Simulation summary

| compound | symmetry | functional | remark | result |
|---|---|---|---|---|
| CaNi2As2 | P4/nmm, no. 129 | GGA-PBEsol | - | unit cell volume 159.3 Å³; number of atoms in the cell 10 |
| CuSn4 | Ccce, no. 68 | PET-OMat-S (machine-learned potential) | - | unit cell volume 500.5 Å³; number of atoms in the cell 20 |
| Li2PdAl | F-43m | GGA-PBEsol | - | conventional cell volume (Z = 4) 219.8 Å³ |
| WRu2Ni | P4/mmm, no. 123 | HSE06 hybrid DFT | - | cell volume (4 atoms) 52.46 Å³ |
| PaRu2In | Fm-3m, no. 225 | r2SCAN meta-GGA | - | cell volume V (16 atoms) 294.2 Å³ |
| Sc6Ir3Cu2Ag | Immm | HSE06 hybrid DFT | - | volume of the unit cell 413.4 Å³; number of atoms in the cell 24 |
| luzonite Al0.25Ga0.75As | P-43m, no. 215 | revTPSS | - | volume of the unit cell (8 atoms) 182.7 Å³ |
| Ta2FeNiS2 | Pm, no. 6 | GGA-PBE | - | cell volume V 89.52 Å³; number of atoms in the cell 6; volume per atom 14.92 Å³ |
| Li3Pt | P6_3/mmc, no. 194 | r2SCAN meta-GGA | - | cell volume 112.3 Å³; number of atoms in the cell 8 |
| TiV2NbO8 | Cmmm | MACE-MPA-0 (machine-learned potential) | - | conventional cell volume (Z = 2) 266.6 Å³ |
| MgFe3O5 | Cmcm | PET-OMat-S (machine-learned potential) | not the ground state | unit cell volume 372.3 Å³; number of atoms in the cell 36 |
| Ge | P-6m2 | r2SCAN meta-GGA | - | unit cell volume 414.2 Å³; number of atoms in the cell 18; volume per atom 23.01 Å³ |
| CaFeBi2O6 | R3 | PET-OMat-S (machine-learned potential) | - | cell volume (hexagonal axes, 30 atoms) 432.4 Å³; volume per atom 14.41 Å³ |
| TiCu | Amm2, no. 38 | GGA-PBE | - | volume of the unit cell 175.4 Å³; number of formula units Z 6 |
| C12H8Cl2O9Pb2S2 | P-1, no. 2 | r2SCAN+rVV10 | - | volume of the conventional unit cell 854.0 Å³; number of atoms in the cell 70 |
| Ga4SnSb2Se | I-42m, no. 121 | r2SCAN meta-GGA | - | cell volume V (16 atoms) 446.1 Å³ |
| BaPdCuSi | R3m, no. 160 | MS-B86bl | - | volume of the unit cell (hexagonal axes) 267.2 Å³; number of formula units Z 3 |
| LaBiO2Te | I4mm | r2SCAN+rVV10 | - | cell volume V 210.3 Å³; number of formula units Z 2 |
| GeSe2 | Fdd2, no. 43 | GGA-PBEsol | - | cell volume V (Z = 8) 644.7 Å³ |
| ReIr | Pmma, no. 51 | r2SCAN meta-GGA | - | volume of the unit cell (4 atoms) 57.16 Å³; volume per atom 14.29 Å³ |
| WMo4Te4Se6 | Cm, no. 8 | GGA-PBEsol | - | unit cell volume 668.1 Å³; number of atoms in the cell 30 |
| CdZn2O3 | Cc | HSE06 hybrid DFT | - | volume of the conventional unit cell 317.3 Å³; number of formula units Z 4 |
| NbNi2Si3 | Cm, no. 8 | MS-B86bl | - | unit cell volume (Z = 2) 168.8 Å³ |
| Sr3Nb2O8 | R-3m, no. 166 | r2SCAN meta-GGA | - | unit-cell volume (hexagonal axes) 611.5 Å³; number of atoms in the cell 39; volume per atom 15.68 Å³ |